DFT results

When an O vacancy (V_O) in Bi₁₂SnO₂₀ (I23, No. 197) (multiplicity 8, Wyckoff letter c, fractional position 0.19, 0.19, 0.19) is calculated with r²SCAN with HSE06 band edges (remark: further charges may be stable), the ε(2+/0) − Ev is 2.46 eV and the Ec − ε(2+/0) is 1.06 eV.